Simulation summary

Boltzmann equation in PET-MAD, on a structure that the potential relaxed and DFT didn't run on AcSbO4 (space group C2/c, no. 15), temperature: 300 finished: wave-like tunneling fraction of κL at room temperature from the Boltzmann transport equation with a machine learning potential = 5 %, four-phonon scattering fraction for heat-carrying phonons at room temperature (BTE, MLIP) = 6 %, phonon MFP at 50% of cumulative κL at room temperature from the Boltzmann transport equation with an MLIP = 34.9 nm
Boltzmann equation in PET-MAD, on a structure that the potential relaxed and DFT didn't run on Ga2SiAs2 (space group I-4), temperature: 300, grain: 50 finished: wave-like tunneling fraction of κL at room temperature from the Boltzmann transport equation with a machine learning potential = 0.0 %, four-phonon scattering fraction for heat-carrying phonons at room temperature (BTE, MLIP) = 9 %, phonon MFP at 50% of cumulative κL at room temperature from the Boltzmann transport equation with an MLIP = 284.0 nm, average lattice thermal conductivity at room temperature for a grain size of 50 nm (BTE, machine-learning potential) = 6.53 W m⁻¹ K⁻¹
Boltzmann equation in PET-MAD, on a structure that the potential relaxed and DFT didn't run on Cu2BeSiSe4 (space group I-42m, no. 121), temperature: 300 finished: wave-like tunneling fraction of κL at room temperature from the Boltzmann transport equation with a machine learning potential = 1 %, four-phonon scattering fraction for heat-carrying phonons at room temperature (BTE, MLIP) = 12 %, phonon MFP at 50% of cumulative κL at room temperature from the Boltzmann transport equation with an MLIP = 112.1 nm
Boltzmann equation in PET-MAD, on a structure that the potential relaxed and DFT didn't run on La4O4TeSe (space group P4/mmm, no. 123), temperature: 300 finished: wave-like tunneling fraction of κL at room temperature from the Boltzmann transport equation with a machine learning potential = 2 %, four-phonon scattering fraction for heat-carrying phonons at room temperature (BTE, MLIP) = 12 %, phonon MFP at 50% of cumulative κL at room temperature from the Boltzmann transport equation with an MLIP = 25.1 nm
Boltzmann equation in PET-MAD, on a structure that the potential relaxed and DFT didn't run on KAlSe2 (space group C2/c, no. 15), temperature: 300 finished: wave-like tunneling fraction of κL at room temperature from the Boltzmann transport equation with a machine learning potential = 16 %, four-phonon scattering fraction for heat-carrying phonons at room temperature (BTE, MLIP) = 17 %, phonon MFP at 50% of cumulative κL at room temperature from the Boltzmann transport equation with an MLIP = 3.2 nm
Boltzmann equation in PET-MAD, on a structure that the potential relaxed and DFT didn't run on Cs3LaCu2Te4 (space group C2/m), temperature: 300 finished: wave-like tunneling fraction of κL at room temperature from the Boltzmann transport equation with a machine learning potential = 9 %, four-phonon scattering fraction for heat-carrying phonons at room temperature (BTE, MLIP) = 12 %, phonon MFP at 50% of cumulative κL at room temperature from the Boltzmann transport equation with an MLIP = 12.1 nm
Boltzmann equation in PET-MAD, on a structure that the potential relaxed and DFT didn't run on Li2Th3As2O4 (space group P4/nmm), temperature: 300 finished: wave-like tunneling fraction of κL at room temperature from the Boltzmann transport equation with a machine learning potential = 6 %, four-phonon scattering fraction for heat-carrying phonons at room temperature (BTE, MLIP) = 6 %, phonon MFP at 50% of cumulative κL at room temperature from the Boltzmann transport equation with an MLIP = 15.5 nm
Boltzmann equation in PET-MAD, on a structure that the potential relaxed and DFT didn't run on FePS (space group P2_1/c, no. 14), temperature: 300 finished: wave-like tunneling fraction of κL at room temperature from the Boltzmann transport equation with a machine learning potential = 0.0 %, four-phonon scattering fraction for heat-carrying phonons at room temperature (BTE, MLIP) = 5 %, phonon MFP at 50% of cumulative κL at room temperature from the Boltzmann transport equation with an MLIP = 75.6 nm
Boltzmann equation in PET-MAD, on a structure that the potential relaxed and DFT didn't run on LaYGeI2 (space group P3m1, no. 156), temperature: 300 finished: wave-like tunneling fraction of κL at room temperature from the Boltzmann transport equation with a machine learning potential = 2 %, four-phonon scattering fraction for heat-carrying phonons at room temperature (BTE, MLIP) = 7 %, phonon MFP at 50% of cumulative κL at room temperature from the Boltzmann transport equation with an MLIP = 38.8 nm
Boltzmann equation in PET-MAD, on a structure that the potential relaxed and DFT didn't run on ThOSe (space group P4/nmm, no. 129), temperature: 300 finished: wave-like tunneling fraction of κL at room temperature from the Boltzmann transport equation with a machine learning potential = 1 %, four-phonon scattering fraction for heat-carrying phonons at room temperature (BTE, MLIP) = 6 %, phonon MFP at 50% of cumulative κL at room temperature from the Boltzmann transport equation with an MLIP = 16.4 nm
Boltzmann equation in PET-OMat, on a structure that the potential relaxed and DFT didn't run on Ba2SmBiO6 (space group P2_1/c, no. 14), temperature: 300 finished: wave-like tunneling fraction of κL at room temperature from the Boltzmann transport equation with a machine learning potential = 23 %, four-phonon scattering fraction for heat-carrying phonons at room temperature (BTE, MLIP) = 13 %, phonon MFP at 50% of cumulative κL at room temperature from the Boltzmann transport equation with an MLIP = 4.5 nm, lattice thermal conductivity κa at room temperature (Boltzmann transport, ML potential) = 1.77 W m⁻¹ K⁻¹, κph,b (300 K, MLIP + BTE) = 1.84 W m⁻¹ K⁻¹, κL along c at room temperature (MLIP-BTE) = 1.36 W m⁻¹ K⁻¹
Boltzmann equation in PET-MAD, on a structure that the potential relaxed and DFT didn't run on Lu2Ge2O7 (space group Fd-3m, no. 227), temperature: 300 finished: wave-like tunneling fraction of κL at room temperature from the Boltzmann transport equation with a machine learning potential = 11 %, four-phonon scattering fraction for heat-carrying phonons at room temperature (BTE, MLIP) = 8 %, phonon MFP at 50% of cumulative κL at room temperature from the Boltzmann transport equation with an MLIP = 46.4 nm
Boltzmann equation in PET-MAD, on a structure that the potential relaxed and DFT didn't run on K2Cu2ThS4 (space group C2/m, no. 12), temperature: 300 finished: wave-like tunneling fraction of κL at room temperature from the Boltzmann transport equation with a machine learning potential = 9 %, four-phonon scattering fraction for heat-carrying phonons at room temperature (BTE, MLIP) = 16 %, phonon MFP at 50% of cumulative κL at room temperature from the Boltzmann transport equation with an MLIP = 15.6 nm
Boltzmann equation in PET-OMAD, on a structure that the potential relaxed and DFT didn't run on ScGaO3 (space group R3c, no. 161), temperature: 300 finished: wave-like tunneling fraction of κL at room temperature from the Boltzmann transport equation with a machine learning potential = 7 %, four-phonon scattering fraction for heat-carrying phonons at room temperature (BTE, MLIP) = 6 %, phonon MFP at 50% of cumulative κL at room temperature from the Boltzmann transport equation with an MLIP = 31.5 nm
Boltzmann equation in PET-MAD, on a structure that the potential relaxed and DFT didn't run on Zn2GaTaN4 (space group I-4, no. 82), temperature: 300 finished: wave-like tunneling fraction of κL at room temperature from the Boltzmann transport equation with a machine learning potential = 0.0 %, four-phonon scattering fraction for heat-carrying phonons at room temperature (BTE, MLIP) = 4 %, phonon MFP at 50% of cumulative κL at room temperature from the Boltzmann transport equation with an MLIP = 219.8 nm
Boltzmann equation in PET-MAD, on a structure that the potential relaxed and DFT didn't run on defect chalcopyrite HgGa2S4 (space group I-4, no. 82), temperature: 300 finished: wave-like tunneling fraction of κL at room temperature from the Boltzmann transport equation with a machine learning potential = 3 %, four-phonon scattering fraction for heat-carrying phonons at room temperature (BTE, MLIP) = 13 %, phonon MFP at 50% of cumulative κL at room temperature from the Boltzmann transport equation with an MLIP = 77.6 nm